DFT results

compound; symmetry; method; result
LaTi4(PO4)6; P1; r2SCAN+U shifted to the HSE06 gap; "long-wavelength index of refraction 1.86; ε∞ 3.45; refractive index n (λ = 589 nm) 1.78; Δn(λ → ∞) 0.063; birefringence at 589 nm 0.096; photon energy hν at the 1 per micron onset of direct absorption 1.46 eV"
BaCeCuSe3; Cmcm; r2SCAN+rVV10 shifted to the HSE06 gap; "long-wavelength index of refraction 2.37; ε∞ 5.62; refractive index n (λ = 589 nm) 2.48; Δn(λ → ∞) 0.077; birefringence at 589 nm 0.100; photon energy hν at the 1 per micron onset of direct absorption 2.85 eV"
tantalum dioxide (TaO2); I4_1/a; r2SCAN shifted to the HSE06 gap; "long-wavelength index of refraction 2.82; ε∞ 7.94; refractive index n (λ = 589 nm) 2.51; Δn(λ → ∞) 0.251; birefringence at 589 nm 0.771; photon energy hν at the 1 per micron onset of direct absorption 1.62 eV"
Fr3NbF7; Cm; r2SCAN shifted to the HSE06 gap; "long-wavelength index of refraction 1.54; ε∞ 2.37; refractive index n (λ = 589 nm) 1.55; Δn(λ → ∞) 0.010; birefringence at 589 nm 0.012; photon energy hν at the 1 per micron onset of direct absorption 7.36 eV"
AuRhF6; C2/m; r2SCAN+rVV10 shifted to the HSE06 gap; "long-wavelength index of refraction 3.78; ε∞ 14.3; Δn(λ → ∞) 3.090; birefringence at 589 nm 1.754; photon energy hν at the 1 per micron onset of direct absorption 0.94 eV; theoretical absorption threshold measured from the band-gap energy 0.02 eV"
vanadium tetrafluoride (VF4); Cmmm; r2SCAN+U+rVV10 shifted to the HSE06 gap; "long-wavelength index of refraction 1.67; ε∞ 2.78; refractive index n (λ = 589 nm) 1.69; Δn(λ → ∞) 0.349; birefringence at 589 nm 0.377; Vd 37"
K2MoBrCl6; P1; r2SCAN+U+rVV10 shifted to the HSE06 gap; "long-wavelength index of refraction 1.95; ε∞ 3.79; refractive index n (λ = 589 nm) 2.06; Δn(λ → ∞) 0.330; birefringence at 589 nm 0.399; photon energy hν at the 1 per micron onset of direct absorption 1.42 eV"
RbCeZn2Cl8; R-3; r2SCAN+U shifted to the HSE06 gap; "long-wavelength index of refraction 1.63; ε∞ 2.67; refractive index n (λ = 589 nm) 1.65; Δn(λ → ∞) 0.013; birefringence at 589 nm 0.014; Vd 58"